{"compound": "LiV3O8", "space_group": "P21/m", "method": "r2SCAN+rVV10", "unit-cell volume (Z = 2) [Å³]": 263.5}
{"compound": "C15 HfZn2", "method": "PBEsol", "unit cell volume [Å³]": 373.0, "number of atoms in the cell": 24, "volume per atom [Å³]": 15.54}
{"compound": "Mg3RuPd2InGe2", "space_group": "Amm2", "method": "PBEsol", "volume of the conventional unit cell [Å³]": 299.0, "number of atoms in the cell": 18}
{"compound": "Mg2Zn2S3Se", "space_group": "P3m1, trigonal", "method": "PBEsol", "volume of the conventional unit cell [Å³]": 172.9, "number of formula units Z": 1}